DFT results

Within HSE06, a neutral O(i) center in GeO8Ti3 (P2, #3) (24-atom cell, from the pure elements) is found to have a formation energy of 2.68 eV.
Within r2SCAN, a neutral Ga(Al) center (next to 1 N) in AlGa2NP2 (Cm, #8) (36-atom cell, from the pure elements) is found to have a formation energy of 0.48 eV.
A neutral Pb(Ti) center in Ba3O9PbTi2 (P-3m1, #164) (30-atom cell, from the pure elements) was studied in AM05 (remark: doubtful: it includes the strain energy of another functional's geometry), where its formation energy equals 7.61 eV.
A neutral V(Sc) center in Ga2NiSc (Cmcm, #63) (Sc-rich) was studied in r2SCAN, where its formation energy equals 3.35 eV.
Within vdW-DF2, a neutral N vacancy in VNCl4 (P-1) (36-atom cell, from the pure elements) (remark: doubtful: it includes the strain energy of another functional's geometry) is found to have a formation energy of -1.50 eV.
Within HSE06, a neutral Ti(Al) center (site 4 of 6) in Al12NbTiW2 (Pmmm, #47) (32-atom cell, from the pure elements) (remark: doubtful: it includes the strain energy of another functional's geometry) is found to have a formation energy of 0.44 eV.
Within PBEsol, a neutral H(i) center in BaGeO5Zr (C2/c, #15) (32-atom cell, from the pure elements) is found to have a formation energy of 1.55 eV.
Within PBEsol, a neutral Sc vacancy in Sc2CoGa (P4/mmm) (32-atom cell, from the pure elements) is found to have a formation energy of 2.49 eV.
A neutral V(Cd) center (site 1 of 3) in Cd3S4TeZn2 (Imm2, #44) (30-atom cell, from the pure elements) was studied in PET-OMAD-S (machine-learned potential), where its formation energy equals 1.93 eV.
A neutral V(Pd) center (site 2 of 2) in Pd4YZn8 (C2/m, #12) (26-atom cell, from the pure elements) was studied in PBEsol, where its formation energy equals 1.98 eV.
Within PBEsol, a neutral Cd-on-Zn antisite in Cd3ZnTe4 (Pm) (32-atom cell, from the pure elements) is found to have a formation energy of -0.03 eV.
Within r2SCAN, a neutral P vacancy in Cu2P7 (C2/m) (site 4i at 0.47 0 0.64, P-rich) is found to have a formation energy of 1.48 eV.
Within r2SCAN, a neutral V(Zn) center in Cu2Sc3Zn3 (P-62m, #189) (24-atom cell, from the pure elements) is found to have a formation energy of 1.48 eV.
A neutral O vacancy in Ba5Bi2O2 (P4/mmm) (36-atom cell, from the pure elements) was studied in PBEsol, where its formation energy equals 5.37 eV.
Within r2SCAN, a neutral V(Pd) center in monoclinic PdSe2 (Pd-rich) is found to have a formation energy of 2.06 eV.
Within r2SCAN, a neutral Ni vacancy in Hf2TiNi4Si4 (Immm) (33-atom cell, from the pure elements) is found to have a formation energy of 1.99 eV.
A neutral V(Ca) center in Ba2CaO6Pd3 (Fmmm, #69) (Ca-rich) was studied in r2SCAN, where its formation energy equals 6.90 eV.
A neutral V(In) center (13-fold site) in Ag3AuIn2Ni6 (P3m1, #156) (36-atom cell, from the pure elements) was studied in PET-OMat-S (machine-learned potential), where its formation energy equals 2.17 eV.
Within PET-OMat-S (machine-learned potential), a neutral V(Bi) center in BiSb2Sc4 (I-42d, #122) (28-atom cell, from the pure elements) is found to have a formation energy of 2.80 eV.
Within LDA, a neutral In-on-Ga antisite (site 2 of 4) in In2Ga2P3As (Pm) (32-atom cell, from the pure elements) (remark: doubtful: it includes the strain energy of another functional's geometry) is found to have a formation energy of 0.21 eV.
Within r2SCAN+rVV10, a neutral Sr vacancy in Sr2CrNbO6 (C2/m) (30-atom cell, from the pure elements) (remark: not the ground state; doubtful: it includes the strain energy of another functional's geometry) is found to have a formation energy of 7.74 eV.
A neutral V(Sc) center in AlN2Sc (Pmc21, #26) (Sc-rich) was studied in r2SCAN, where its formation energy equals 9.88 eV.
A neutral V(Pd) center in Ba8Pd5Rh (I-4, #82) (site 8g at 0.12 0.25 0.62, Pd-rich) was studied in r2SCAN, where its formation energy equals 0.88 eV.
A neutral V(Cu) center in AlCrCu (P4/nmm, #129) (24-atom cell, from the pure elements) was studied in HSE06 (remark: doubtful: it includes the strain energy of another functional's geometry), where its formation energy equals 0.89 eV.